Calculations on Tl2SeBr2Cl4 [I4/m, tetragonal] with HSEsol yield a cell volume (18 atoms) of 497.7 Å³ and a volume per atom of 27.65 Å³. With optB86b-vdW, we obtain for SiB6 [Pm-3m, cubic] a unit cell volume (7 atoms) of 70.70 Å³. With DFT-PBEsol, we obtain for Ca4Ni4Cd [C2/m] a conventional cell volume (18 atoms) of 367.2 Å³. Calculations on Hg2SnGeAs2P2 [C2, monoclinic] with B1WC yield a conventional cell volume of 394.5 Å³ and a number of formula units Z of 2. Calculations on MgNi2F9 [P1] with r2SCAN+U yield a volume of the unit cell of 133.1 Å³ and a number of atoms in the cell of 12. With DFT-PBEsol, we obtain for CaCdPb [P-62m, hexagonal] a unit cell volume of 243.0 Å³ and a number of atoms in the cell of 9. Calculations on Ni4Cu3 [I4/mmm] with MACE-MPA-0 (machine-learned potential) yield a unit cell volume of 159.3 Å³, a number of formula units Z of 2 and a volume per atom of 11.38 Å³. Calculations on BaCeAgS3 [Cmcm, orthorhombic] with r2SCAN+rVV10 yield a conventional cell volume (24 atoms) of 610.8 Å³. Calculations on AgSi2P3 [Cc, monoclinic] with DFT (r2SCAN) yield a unit cell volume (24 atoms) of 464.9 Å³. Calculations on CeHf2N4 [Pnma, orthorhombic] with r2SCAN+rVV10 yield a volume of the conventional unit cell (Z = 4) of 354.8 Å³. Calculations on GaAs [P63/mmc] with PET-OMAD-S (machine-learned potential) yield a volume of the conventional unit cell (4 atoms) of 75.93 Å³. Calculations on D022 VAl3 [I4/mmm, tetragonal] with PET-OMAD-S (machine-learned potential) yield a conventional cell volume (8 atoms) of 115.1 Å³.